Simulation summary

| Formula | Space group | Functional | Result |
|---|---|---|---|
| Na₂CaNpBr₈ | P2/m | r2SCAN+rVV10 | energy above hull 44 meV/atom; cohesive energy 3.58 eV/atom; density 4.15 g/cm³; formation energy with spin-orbit coupling -1.819 eV/atom |
| Y₄TeS₂ | R3̄m | r2SCAN+rVV10 | permittivity at 633 nm (ε1) -1.5; permittivity at 633 nm (ε2) 13 |